Computed values

| formula | symmetry | method | theoretical band gap [eV] |
|---|---|---|---|
| tetragonal MgHgSiGeP4 | I-4 | DSH | 2.13 |